Calculated properties

1. LaRuSi3 (space group I4mm): r²SCAN superconducting temperature at other mu star (0.10) 2.1 K, superconducting temperature at other mu star (0.16) 0.51 K
2. LaNi2GeAs (space group P4/nmm): r²SCAN superconducting temperature at other mu star (0.10) 0.93 K, superconducting temperature at other mu star (0.16) 0.20 K
3. Y2Rh3Ga (space group R-3m): r²SCAN superconducting temperature at other mu star (0.10) 0.19 K, superconducting temperature at other mu star (0.16) 0.00 K
4. Th2Pd (space group I4/mcm): r²SCAN superconducting temperature at other mu star (0.10) 2.6 K, superconducting temperature at other mu star (0.16) 1.2 K
5. LaIrIn5 (space group P4/mmm): PBEsol + spin-orbit coupling superconducting temperature at other mu star (0.10) 0.00 K, superconducting temperature at other mu star (0.16) 0.00 K
6. half-Heusler LiInSn (space group F-43m): PBEsol + spin-orbit coupling superconducting temperature at other mu star (0.10) 0.00 K, superconducting temperature at other mu star (0.16) 0.00 K
7. SnP (space group I4mm): PBEsol + spin-orbit coupling superconducting temperature at other mu star (0.10) 0.34 K, superconducting temperature at other mu star (0.16) 0.00 K
8. Sc2Ir5P2 (space group P4/mmm): PBEsol + spin-orbit coupling superconducting temperature at other mu star (0.10) 0.00 K, superconducting temperature at other mu star (0.16) 0.00 K
9. CaCd2 (space group P6_3/mmc): r²SCAN superconducting temperature at other mu star (0.10) 0.00 K, superconducting temperature at other mu star (0.16) 0.00 K
10. YMgCu4 (space group F-43m): r²SCAN superconducting temperature at other mu star (0.10) 0.00 K, superconducting temperature at other mu star (0.16) 0.00 K
11. CaIr2Ge2 (space group I4/mmm): PBEsol + spin-orbit coupling superconducting temperature at other mu star (0.10) 0.00 K, superconducting temperature at other mu star (0.16) 0.00 K
12. Heusler MgNi2In (space group Fm-3m): r²SCAN superconducting temperature at other mu star (0.10) 0.00 K, superconducting temperature at other mu star (0.16) 0.00 K
13. U2Ti (space group P6/mmm): PBEsol + spin-orbit coupling superconducting temperature at other mu star (0.10) 2.1 K, superconducting temperature at other mu star (0.16) 0.82 K